Simulation summary

Mn₃WO₆ (R3̄); r²SCAN+U; linear thermal expansion coefficient αa at 300 K 9.0 ×10⁻⁶ K⁻¹; αb (300 K) 9.0 ×10⁻⁶ K⁻¹; linear thermal expansion coefficient along the c axis at 300 K 16.5 ×10⁻⁶ K⁻¹
Rb₂KIrF₆ (C2/m); r2SCAN; volume per atom 17.8 A^3/atom
Ca(VO)2(PO4)2·4H2O (P1); r²SCAN+U; valence band effective density of states Nv at 300 K 2.7e+20 cm⁻³; E(VB) − E(VB−1) in the spin channel of the valence-band maximum 0.11 eV; energy distance to the opposite-spin VBM 1.48 eV
orthorhombic elemental iodine; LAK; longitudinal velocity of sound 2.03 km/s; transverse acoustic velocity 1.11 km/s; Debye temperature (ΘD) 94.5 K [experimental value: Debye temperature = 106 K (calorimetric, heat capacity Debye fit)]